hexagonal SrLiAs (P-6m2) was studied in HSEsol, where its net moment per formula unit equals 0.00 μB. Sr4IrPt3 (P-3m1) was studied in r²SCAN+rVV10, where its net moment per formula unit equals 0.00 μB. Within PBEsol, Co2Pt2NiAl (C2/m) (remark: another spin order may be lower) is found to have a net moment per formula unit of 3.72 μB. orthorhombic Th$_{8}$CrNi$_{3}$Si$_{2}$O$_{14}$ (Amm2) was studied in r2SCAN (remark: the magnetic order is undecided), where its net moment per formula unit equals 3.98 μB. tetragonal Pt$_{2}$ZnO$_{3}$ (I-4m2) was studied in r2SCAN, where its net moment per formula unit equals 0.00 μB. tetragonal In$_{2}$CuLiS$_{4}$ (I-4) was studied in r2SCAN, where its net moment per formula unit equals 0.00 μB. Within r2SCAN, orthorhombic CdMg$_{3}$O$_{4}$ (Pmn2$_{1}$) is found to have a net moment per formula unit of 0.00 μB. USbSe (P4/nmm) was studied in LDA (VWN), where its net moment per formula unit equals 2.51 μB.